Crystal  Space group  System  Functional  Result
Y₃Pd₄  R3̄, rhombohedral  no spin  r2SCAN  crystal density 7.98 g/cm³; cohesive energy 5.04 eV/atom; electronic density of states at the Fermi level N(EF) 0.388 per eV per atom
LaFeGa5Ge  P4mm  -  r2SCAN  crystal density 6.85 g/cm³; E_hull (compound itself excluded from the hull) 52 meV per atom; cohesive energy 3.67 eV/atom; electronic density of states at the Fermi level N(EF) 0.36 per eV per atom